When ZrCo2Be2 (space group C2/m) is calculated with r²SCAN, the unit cell volume is 119.6 Å³ and the number of formula units Z is 2.
When Pd2Cu2H (space group P4/mmm, No. 123) is calculated with r2SCAN+rVV10, the cell volume (5 atoms) is 55.15 Å³.
We ran HSE06 on BaAgInP2 (space group C2/m, No. 12) and found that its unit cell volume is 532.5 Å³ and its number of atoms in the cell is 20.
When Ti6ZrMoC4 (space group R3m, No. 160) is calculated with SOGGA, the volume of the unit cell (hexagonal axes) is 474.1 Å³ and the number of atoms in the cell is 36.